Calculated properties

When cubic Sc2W (Fd-3m, cubic) is calculated with r2SCAN meta-GGA (remark: the magnetic order is undecided), the magnetic moment is 0.00 μB per formula unit. When orthorhombic InRu2Sb5 (Pnma, orthorhombic) is calculated with r2SCAN+rVV10, the magnetic moment is 0.00 μB per formula unit. We ran r2SCAN meta-GGA on MnCoGe4 (I4/m) and found that its magnetic moment is 0.92 μB per formula unit. We ran r2SCAN+rVV10 on trigonal BiIn3Te2 (P3m1, trigonal) and found that its magnetic moment is 0.00 μB per formula unit. When triclinic Pd2Se3Te (P1, triclinic) is calculated with r2SCAN+rVV10, the magnetic moment is 0.00 μB per formula unit. When orthorhombic NbO4V (Cmmm, orthorhombic) is calculated with DFT (PBE) (remark: other calculations of this phase find no net moment), the magnetic moment is 1.90 μB per formula unit. When hexagonal FeSb (iron monoantimonide) (P63/mmc, hexagonal) is calculated with DFT (PBE) (remark: not the ground state), the magnetic moment is 1.33 μB per formula unit. When orthorhombic GaPS2Se2 (P222, orthorhombic) is calculated with HSE06 hybrid DFT, the magnetic moment is 0.00 μB per formula unit.